eta-Ti4Ni2N / DFT-r2SCAN / 3d-projected local density of states at the Fermi level per eV per titanium atom: 0.98 / 3d-projected local density of states at the Fermi level per eV per nickel atom: 0.54 / 2p-projected local density of states at the Fermi level per eV per nitrogen atom: 0.020
barium titanium selenide (Cmc21) / r2SCAN+rVV10 / 5d-projected local density of states at the Fermi level per eV per barium atom: 0.007 / 3d-projected local density of states at the Fermi level per eV per titanium atom: 0.10 / 4p-projected local density of states at the Fermi level per eV per selenium atom: 0.051
Ba2Ag3ZnGa4 (P-4m2) / DFT-r2SCAN / 5d-projected local density of states at the Fermi level per eV per barium atom: 0.74 / 4d-projected local density of states at the Fermi level per eV per silver atom: 0.077 / 3d-projected local density of states at the Fermi level per eV per zinc atom: 0.015 / 4s-projected local density of states at the Fermi level per eV per gallium atom: 0.047 / 4p-projected local density of states at the Fermi level per eV per gallium atom: 0.84
Sc2AsSe (P4/mmm) / DFT-r2SCAN / 3d-projected local density of states at the Fermi level per eV per scandium atom: 0.65 / 4s-projected local density of states at the Fermi level per eV per arsenic atom: 0.003 / 4p-projected local density of states at the Fermi level per eV per arsenic atom: 0.075 / 4p-projected local density of states at the Fermi level per eV per selenium atom: 0.053
Cu2PS3 (Imm2) / DFT-r2SCAN / 3d-projected local density of states at the Fermi level per eV per copper atom: 0.21 / 3p-projected local density of states at the Fermi level per eV per phosphorus atom: 0.11 / 3p-projected local density of states at the Fermi level per eV per sulfur atom: 0.15
Cr2Fe5 (I4/mmm) / DFT-r2SCAN / 3d-projected local density of states at the Fermi level per eV per chromium atom: 0.45 / 3d-projected local density of states at the Fermi level per eV per iron atom: 0.48
SrPdGa2Si (Imm2) / DFT-r2SCAN / 4d-projected local density of states at the Fermi level per eV per strontium atom: 0.30 / 4d-projected local density of states at the Fermi level per eV per palladium atom: 0.21 / 4s-projected local density of states at the Fermi level per eV per gallium atom: 0.034 / 4p-projected local density of states at the Fermi level per eV per gallium atom: 0.23 / 3p-projected local density of states at the Fermi level per eV per silicon atom: 0.26
V4CTe5 (C2/m) / r2SCAN+rVV10 / 3d-projected local density of states at the Fermi level per eV per vanadium atom: 0.66 / 2p-projected local density of states at the Fermi level per eV per carbon atom: 0.033 / 5s-projected local density of states at the Fermi level per eV per tellurium atom: 0.005 / 5p-projected local density of states at the Fermi level per eV per tellurium atom: 0.23
Ca2Pt4GaSn3 (P-4m2) / DFT-r2SCAN / 3d-projected local density of states at the Fermi level per eV per calcium atom: 0.38 / 5d-projected local density of states at the Fermi level per eV per platinum atom: 0.34 / 4s-projected local density of states at the Fermi level per eV per gallium atom: 0.047 / 4p-projected local density of states at the Fermi level per eV per gallium atom: 0.45 / 5s-projected local density of states at the Fermi level per eV per tin atom: 0.045 / 5p-projected local density of states at the Fermi level per eV per tin atom: 0.46
La2Pd9In (Cmmm) / DFT-r2SCAN / 5d-projected local density of states at the Fermi level per eV per lanthanum atom: 0.32 / 4f-projected local density of states at the Fermi level per eV per lanthanum atom: 0.038 / 4d-projected local density of states at the Fermi level per eV per palladium atom: 0.35 / 5s-projected local density of states at the Fermi level per eV per indium atom: 0.068 / 5p-projected local density of states at the Fermi level per eV per indium atom: 0.48
Ga14AlSn (P4/mmm) / DFT-r2SCAN / 4s-projected local density of states at the Fermi level per eV per gallium atom: 0.13 / 4p-projected local density of states at the Fermi level per eV per gallium atom: 0.26 / 3p-projected local density of states at the Fermi level per eV per aluminum atom: 0.23 / 5s-projected local density of states at the Fermi level per eV per tin atom: 0.11 / 5p-projected local density of states at the Fermi level per eV per tin atom: 0.34
W3Mo (R-3m) / DFT-r2SCAN / 5d-projected local density of states at the Fermi level per eV per tungsten atom: 0.34 / 4d-projected local density of states at the Fermi level per eV per molybdenum atom: 0.42
PtAu2In4 (P-1) / DFT-r2SCAN / 5d-projected local density of states at the Fermi level per eV per platinum atom: 0.22 / 5d-projected local density of states at the Fermi level per eV per gold atom: 0.069 / 5s-projected local density of states at the Fermi level per eV per indium atom: 0.10 / 5p-projected local density of states at the Fermi level per eV per indium atom: 0.41
SrAu2Sb2 (P21/m) / r2SCAN+rVV10 / 4d-projected local density of states at the Fermi level per eV per strontium atom: 0.18 / 5d-projected local density of states at the Fermi level per eV per gold atom: 0.089 / 5s-projected local density of states at the Fermi level per eV per antimony atom: 0.029 / 5p-projected local density of states at the Fermi level per eV per antimony atom: 0.39